Computed values

Task: estimate the an independent-particle absorption spectrum (r2SCAN+rVV10, shifted to HSE06's gap) result for zinc-blende indium phosphide (F-43m).
Answer: calculated optical absorption edge minus bandgap 0.04 eV

Task: estimate the an independent-particle absorption spectrum (r2SCAN, shifted to HSE06's gap) result for Zn2PN3 (Cmc21).
Answer: calculated optical absorption edge minus bandgap 0.90 eV, 589 nm birefringence 0.006 and refractive index at a wavelength of 589 nm 2.18